DFT results

Calculations on Ag2MgTe2 [#43] with r2SCAN+rVV10 yield a cell volume V of 1100 Å³ and a number of formula units Z of 8.
With DFT-r2SCAN, we obtain for O4Rb5Tl [#18] a cell volume V (20 atoms) of 478.6 Å³ and a volume per atom of 23.93 Å³.
Calculations on HfO6Si2 [#21] with SevenNet-l3i5 (machine-learned potential) yield a unit cell volume of 309.9 Å³ and a number of formula units Z of 2.
With DFT-r2SCAN, we obtain for Sr2ScOsO6 [Fm-3m] a conventional cell volume (Z = 4) of 513.6 Å³.
With DFT-r2SCAN, we obtain for B6Ca2Pd9 [#191] a cell volume V of 247.0 Å³ and a number of atoms in the cell of 17.
Calculations on GeRuSm [#129] with DFT-PBEsol yield a volume of the unit cell of 122.1 Å³, a number of atoms in the cell of 6 and a volume per atom of 20.35 Å³.
Calculations on HfTiTe4 [P-4m2] with MACE-MPA-0 (machine-learned potential) yield a conventional cell volume of 174.1 Å³ and a number of formula units Z of 1.
Calculations on BaCaMn4Bi4 [Pm] with DFT-r2SCAN (remark: not the ground state) yield a cell volume of 280.8 Å³ and a number of formula units Z of 1.
Calculations on Hf2Rh [#139] with DFT-r2SCAN yield a cell volume V of 110.8 Å³ and a number of atoms in the cell of 6.
With DFT-r2SCAN, we obtain for CuZnGaS3 [C2221] a volume of the conventional unit cell of 453.8 Å³, a number of atoms in the cell of 24 and a volume per atom of 18.91 Å³.
With r2SCAN+rVV10, we obtain for Cs2CoMn2Te4 [P4222] a unit cell volume (18 atoms) of 603.4 Å³ and a volume per atom of 33.52 Å³.
Calculations on HfMnRuAl [F-43m] with DFT-r2SCAN yield a conventional cell volume (Z = 4) of 250.7 Å³.